| compound | symmetry | functional | calculated band gap [eV] |
|---|---|---|---|
| CuPdV₃ | I4mm | r2SCAN | 0.0 |
| Ba₂MgSe₃ | Immm | revM06 | 4.2 |